Simulation summary

Formula  Space group  Theory  Remark  Result
monoclinic V2SiO6  #14  r2SCAN+U  -  magnetic moment per formula unit 1.00 μB
MnSnN2  P3m1  rev-vdW-DF2  another spin order may be lower  net moment 2.32 μB/formula unit
cubic caesium hexachloroniobate(V)  #216  r2SCAN meta-GGA  -  magnetic moment 0.00 μB per formula unit
cubic ZrCo4Sn  #216  r2SCAN meta-GGA  -  net magnetic moment 6.04 μB/formula unit
Fe3O5  C2/c  r2SCAN+U  -  total spin moment 4.0 μB per formula unit
tetragonal CoAlSi  #139  r2SCAN meta-GGA  -  net magnetic moment 0.11 μB per formula unit
LiBa7Ca8O16  P1  r2SCAN0  -  total spin moment per formula unit 1.00 μB
monoclinic aluminium orthoborate  #15  r2SCAN meta-GGA  -  total magnetic moment 0.00 μB per formula unit
tetragonal Na2CuSbSe4  #82  HSE06 hybrid DFT  -  total magnetic moment 0.00 μB/formula unit
Mn2Pd  Pnma  r2SCAN meta-GGA  -  magnetic moment per formula unit 0.20 μB
monoclinic CsW2CrO7  #4  PBE+U  another spin order may be lower  magnetic moment 5.00 μB/formula unit
monoclinic Sr2ZnMoO6  #14  r2SCAN meta-GGA  -  total spin moment per formula unit 0.00 μB
LaY2Al  Amm2  r2SCAN meta-GGA  -  magnetic moment 0.26 μB/formula unit
monoclinic thorium tritelluride  #11  r2SCAN+rVV10  -  net magnetic moment 0.00 μB per formula unit
monoclinic dicalcium ferrite  #5  r2SCAN+U+rVV10  -  total spin moment 0.00 μB per formula unit
hexagonal LuTcB4  #191  r2SCAN meta-GGA  -  M_tot 1.21 μB per formula unit